First-principles data

trigonal Al2MgY3 (P-3m1) by r2SCAN+rVV10 -> total magnetic moment 0.00 μB per formula unit
B2 CoHf (Pm-3m) by MS2 (remark: not the ground state; doubtful) -> total magnetic moment 1.01 μB per formula unit
rhombohedral MnNiAc2O6 (R-3) by PBE+U -> total magnetic moment 5.0 μB per formula unit
tetragonal BiPO4 (I4_1/amd) by r2SCAN -> total magnetic moment 0.00 μB per formula unit
orthorhombic Th2BaRaO6 (Pmn2_1) by HSE06 -> total magnetic moment 0.00 μB per formula unit
FeCo4 (C2/m) by LDA -> total magnetic moment 9.12 μB per formula unit
thortveitite-type Mn2P2O7 by LDA+U (remark: other calculations of this phase find no net moment) -> total magnetic moment 10.00 μB per formula unit
orthorhombic RhLaB (Pnma) by r2SCAN -> total magnetic moment 0.00 μB per formula unit
Ba3Si2O7 (P21/c) by r2SCAN -> total magnetic moment 0.00 μB per formula unit
orthorhombic Ge5Te3 (Cmcm) by r2SCAN+rVV10 -> total magnetic moment 0.00 μB per formula unit
orthorhombic NiIr2 (Cmmm) by HSE06 (remark: another spin order may be lower) -> total magnetic moment 1.98 μB per formula unit
tetragonal CoMn2Hf3 (P4/mmm) by revTPSS -> total magnetic moment 0.34 μB per formula unit